r2SCAN meta-GGA predicts that ScInGa2O6 in R3 has a conventional cell volume (hexagonal axes, Z = 3) of 326.5 Å³.
MEAM (force field) predicts that Mn2Fe2Ni in Fmm2, orthorhombic has a unit cell volume (Z = 4) of 237.4 Å³.
WC predicts that CsBr2F in P4/mmm, tetragonal has a cell volume V of 132.5 Å³ and a number of formula units Z of 1.
DFT (PBEsol) predicts that La2RhFeSi4 in Pm has a volume of the conventional unit cell (Z = 1) of 143.9 Å³.
r2SCAN meta-GGA gives LuCdPO in R-3m, rhombohedral a volume of the unit cell (hexagonal axes, 24 atoms) of 424.1 Å³.
r2SCAN meta-GGA predicts that Cs2AcPu3O12 in C2/m has a cell volume of 635.8 Å³ and a number of atoms in the cell of 36.
PET-OMAD-S (machine-learned potential) predicts that CdO in Fm-3m has a volume of the conventional unit cell of 103.7 Å³ and a number of atoms in the cell of 8.
HISS predicts that Cu2MnSiSe2Te2 in Fmm2, orthorhombic has a cell volume (Z = 4) of 789.2 Å³.
Stillinger-Weber (force field) predicts that Zn2SSe in Pmc2_1, orthorhombic has a volume of the conventional unit cell of 171.8 Å³ and a number of formula units Z of 2.
DFT (PBEsol) gives Cu4TiTe4 in I-42m, tetragonal a volume of the conventional unit cell of 412.6 Å³ and a number of atoms in the cell of 18.
PBE+D3 predicts that Cu3CdTi4O12 in Im-3, cubic has a conventional cell volume (40 atoms) of 405.6 Å³.
r2SCAN meta-GGA predicts that Na2Be4O5 in Cm, monoclinic has a volume of the conventional unit cell of 216.3 Å³ and a number of atoms in the cell of 22.